{"formula": "BaZnTe₂O₇", "sg": "Ama2", "xc": "DFT-r2SCAN", "bulk modulus K [GPa]": 88}
{"formula": "LaNiGa₅", "sg": "P4/mmm", "xc": "DFT-r2SCAN", "remark": "without LO-TO splitting", "highest-frequency Γ mode without LO–TO splitting [cm^-1]": 219}